Calculated properties

Crystal; Symmetry; Method; Result
Rh2 S6 Tl2 U1; C2/m, monoclinic; DFT (r2SCAN); "nearest-neighbour bond length d(Rh–S) 2.41 Å; nearest-neighbour bond length d(U–S) 2.67 Å; nearest-neighbour bond length d(Tl–S) 3.17 Å"
La2MgRh3Ga4; P-4m2; DFT (r2SCAN); "nearest-neighbour bond length d(Rh–Ga) 2.53 Å; nearest-neighbour bond length d(Mg–Ga) 2.63 Å; nearest-neighbour bond length d(La–Rh) 3.18 Å"
Ba8Pt3Au2; C2/m; DFT (r2SCAN); "nearest-neighbour bond length d(Ba–Pt) 3.10 Å; nearest-neighbour bond length d(Ba–Au) 3.36 Å"
Ga2 Ir2 Y1; I4/mmm, tetragonal; DFT (r2SCAN); "nearest-neighbour bond length d(Ir–Ga) 2.45 Å; nearest-neighbour bond length d(Y–Ga) 3.23 Å"
Ag1 Al1 Ba2; P21/m, monoclinic; DFT (r2SCAN); "nearest-neighbour bond length d(Ag–Al) 2.64 Å; nearest-neighbour bond length d(Ba–Ag) 3.37 Å"
Rb2KMnF6; I4/m; r2SCAN+U; "nearest-neighbour bond length d(Mn–F) 1.87 Å; nearest-neighbour bond length d(K–F) 2.54 Å; nearest-neighbour bond length d(Rb–F) 2.90 Å"
C2H2AgN3; P-1, triclinic; r2SCAN+rVV10; "nearest-neighbour bond length d(C–H) 1.08 Å; nearest-neighbour bond length d(C–N) 1.32 Å; nearest-neighbour bond length d(Ag–N) 2.19 Å"
Cr2 Mn15 Zr2; Cm, monoclinic; DFT (r2SCAN); "NN Mn–Mn separation 2.45 Å; nearest-neighbour bond length d(Cr–Mn) 2.55 Å; NN Cr–Cr separation 2.58 Å; nearest-neighbour bond length d(Zr–Mn) 3.00 Å"
C9H8AgN5O3S2; P21; r2SCAN+rVV10; "nearest-neighbour bond length d(C–H) 1.08 Å; nearest-neighbour bond length d(O–N) 1.24 Å; nearest-neighbour bond length d(C–N) 1.32 Å; nearest-neighbour bond length d(C–S) 1.75 Å; nearest-neighbour bond length d(Ag–N) 2.29 Å"
Ca(BF4)2; R-3; r2SCAN+rVV10; "nearest-neighbour bond length d(B–F) 1.40 Å; nearest-neighbour bond length d(Ca–F) 2.31 Å"
Bi2 K2 Se6 Sn1; P-31m, trigonal; r2SCAN+rVV10; "nearest-neighbour bond length d(Sn–Se) 2.72 Å; nearest-neighbour bond length d(Bi–Se) 2.95 Å; nearest-neighbour bond length d(K–Se) 3.34 Å"
Ba1 Cu1 F7 Fe1; Cc, monoclinic; r2SCAN+U; "nearest-neighbour bond length d(Cu–F) 1.84 Å; nearest-neighbour bond length d(Fe–F) 1.88 Å; nearest-neighbour bond length d(Ba–F) 2.68 Å"